Simulation summary

formula, symmetry, theory, isochoric heat capacity (50 K) [J/(mol K)], isochoric heat capacity (100 K) [J/(mol K)], isochoric heat capacity (200 K) [J/(mol K)], isochoric heat capacity (298 K) [J/(mol K)], isochoric heat capacity (600 K) [J/(mol K)], isochoric heat capacity (1000 K) [J/(mol K)]
SrGa₂B₂O₇, "Cmcm, orthorhombic", r2SCAN, 36, 86, 154, 196, 257, 281
Sr₇CaPd₂O₁₂, "R32, rhombohedral", r2SCAN, 79, 213, 383, 458, 524, 539